Calculated properties

CuGaSiTe4 in I-4 | MACE-MPA-0 (machine-learned potential) | lowest optical-branch frequency at the BZ center (negative for an imaginary mode): 59.24 cm-1
magnesium hafnate in Cmcm | PBEsol | lowest optical-branch frequency at the BZ center (negative for an imaginary mode): -34.39 cm-1 | direction-averaged optical dielectric constant: 4.371 | orientationally averaged refractive index in the long-wavelength limit: 2.091
BeCuGaTe3 in Cm | revPBE0+SOC | lowest optical-branch frequency at the BZ center (negative for an imaginary mode): 58.86 cm-1
Pd7Ag in Fm-3m | EAM (force field) | lowest optical-branch frequency at the BZ center (negative for an imaginary mode): 81.17 cm-1
Ti4NiPd in Cmmm | PET-OMat-S (machine-learned potential) | lowest optical-branch frequency at the BZ center (negative for an imaginary mode): 97.36 cm-1
MoPt2Ni in P4/mmm | HSE06 | lowest optical-branch frequency at the BZ center (negative for an imaginary mode): 103.7 cm-1
Ta2CoAl3 in R-3m | PBEsol | lowest optical-branch frequency at the BZ center (negative for an imaginary mode): 105.7 cm-1
MgCd2Zn3Te6 in P3m1 | r2SCAN | lowest optical-branch frequency at the BZ center (negative for an imaginary mode): 20.85 cm-1 | direction-averaged optical dielectric constant: 7.249 | orientationally averaged refractive index in the long-wavelength limit: 2.692